| Formula | System | Functional | Remark | E_mix (reference: Na₂ReI₆ and Na₂ReBr₆ sheets of the same type) [meV per atom] |
|---|---|---|---|---|
| Na2ReI3Br3 | sheet | DFT-r2SCAN | doubtful: it includes the strain energy of another functional's geometry | 2.605 |